Substitutional F on the O site (F<sub>O</sub>) in monoclinic wolframite ScNbO<sub>4</sub> (Wyckoff position 4g (0.28, 0.39, 0.06)) was studied in r2SCAN with HSE06 band edges (remark: further charges may be stable), where its (+/0) donor level above the valence band equals 4.29 eV and its (+/0) donor level below the conduction band equals 0.84 eV.

the (010) ordered SrTe<sub>0.75</sub>Se<sub>0.25</sub> surface [P2/c, No. 13] (Sr<sub>2</sub>TeSe termination above Sr<sub>2</sub>Te<sub>2</sub>) was studied in r2SCAN+rVV10, where its γ<sub>surf</sub> equals 0.8 J m-2.

SrInGa2 [Pnma] was studied in r2SCAN, where its plasma energy equals 3.17 eV, its Fermi velocity v<sub>F</sub> (rms) equals 5.47 ×10⁵ m/s, its product of resistivity and mean free path equals 28.2 ×10⁻¹⁶ Ω m², its minimum plasma frequency equals 2.15 eV, its Drude plasma energy (maximum over directions) equals 4.43 eV and its ρ<sub>0λ</sub> along the best axis equals 15.5 ×10⁻¹⁶ Ω m².

KU<sub>2</sub>(PO<sub>4</sub>)<sub>3</sub> [R-3c, No. 167] was studied in HSE06, where its theoretical minimum vertical gap between the valence and conduction bands equals 3.31 eV.

the (100) Ga<sub>2</sub>SnO<sub>4</sub> surface [Ama2, No. 40] (half a layer of SnO termination above O, from the bulk band edges) was studied in HSE06, where its E<sub>vac</sub> − E<sub>VBM</sub> equals 7.2 eV.

TlBa<sub>2</sub>Cu<sub>2</sub>AmO<sub>7</sub> [Pmm2, No. 25] was studied in r2SCAN+U, where its Tl-6s N(E<sub>F</sub>) per eV per Tl atom equals 0.001, its Tl-6p N(E<sub>F</sub>) per eV per Tl atom equals 0.00, its Ba-5d N(E<sub>F</sub>) per eV per Ba atom equals 0.001, its Cu-3d N(E<sub>F</sub>) per eV per Cu atom equals 0.070, its Am-6d N(E<sub>F</sub>) per eV per Am atom equals 0.004 and its Am-5f N(E<sub>F</sub>) per eV per Am atom equals 1.00.

Within HSE06 + SOC, the InGaAs (18.75% In)/InGaP (31.25% In) heterojunction on GaAs(001) is found to have a barrier height for electrons going from In<sub>0.1875</sub>Ga<sub>0.8125</sub>As to In<sub>0.3125</sub>Ga<sub>0.6875</sub>P of 0.450 eV, a barrier height for holes going from In<sub>0.1875</sub>Ga<sub>0.8125</sub>As to In<sub>0.3125</sub>Ga<sub>0.6875</sub>P of 0.475 eV, a theoretical band gap E<sub>g</sub> of In<sub>0.1875</sub>Ga<sub>0.8125</sub>As of 1.035 eV and a theoretical band gap E<sub>g</sub> of In<sub>0.3125</sub>Ga<sub>0.6875</sub>P of 1.960 eV.

Ge(NH<sub>2</sub>)<sub>2</sub>F<sub>2</sub> [C2/m, No. 12] was studied in r2SCAN+rVV10, where its atomic volume equals 8 Å³/atom.

Sc<sub>4</sub>PdNi<sub>2</sub>Zn [R-3m, No. 166] was studied in HSE06 (remark: doubtful: it includes the strain energy of another functional's geometry), where its ΔE<sub>f</sub> equals -0.6 eV per atom.

La<sub>3</sub>NiGa<sub>3</sub>Sn<sub>2</sub> [P-62m, No. 189] was studied in r2SCAN, where its atomic volume equals 25 Å³/atom.

AuCu<sub>2</sub>GeTe<sub>4</sub> [I-42m, No. 121] (+2% equibiaxial strain in (001)) was studied in r2SCAN, where its theoretical energy gap equals 0.0 eV.

the (31-1) Ca<sub>2</sub>Mn<sub>3</sub>O<sub>8</sub> surface [C2/m, No. 12] (2 O termination above Mn) was studied in r2SCAN+U, where its occupied surface-state energy relative to the VBM equals 0.55 eV, its onset of empty surface states below the bulk CB edge equals 0.11 eV and its mean in-plane tensile surface stress equals 0.9 N/m.

Within r2SCAN, Li<sub>2</sub>GeWO<sub>6</sub> [R3, No. 146] is found to have a conduction-band effective mass parallel to the ab plane of 0.77 m0 and an effective mass of electrons along the crystallographic c axis of 9.4 m0.

Gd<sub>5</sub>Ru<sub>2</sub>O<sub>12</sub> [C2/m, No. 12] was studied in r2SCAN, where its ΔE<sub>f</sub> equals -2.9 eV per atom.

Within r2SCAN shifted to the HSE06 gap, LiBaNb<sub>2</sub>O<sub>6</sub>F [I-4m2, No. 119] is found to have a static index of refraction (electronic only) of 1.97, an electronic dielectric constant of 3.88, a real refractive index (589 nm) of 2.02, an optical birefringence (λ → ∞) of 0.021, a birefringence value (Δn) at λ = 589 nm of 0.042 and an Abbe number of 27.

Within r2SCAN, Y<sub>2</sub>O<sub>2</sub>(SO<sub>4</sub>) [I-42m, No. 121] (remark: has imaginary modes; without LO-TO splitting) is found to have an ω<sub>max</sub>(Γ) of 1189 cm-1.